With DFT (PBE), we obtain for U5SiSb3 (space group P6_3/mcm, no. 193) a cell volume (18 atoms) of 439.4 Å³ and a volume per atom of 24.41 Å³.

Calculations on Hf4MgN2S (space group P-6m2, no. 187) with r2SCAN meta-GGA yield a cell volume of 125.3 Å³ and a number of atoms in the cell of 8.

With DFT (PBEsol), we obtain for Ba2HfSTe2Se (space group Immm, no. 71) a cell volume (Z = 2) of 437.5 Å³.

Calculations on RuIn3 (space group P42/mnm) with r²SCAN+rVV10 yield a cell volume of 355.1 Å³ and a number of atoms in the cell of 16.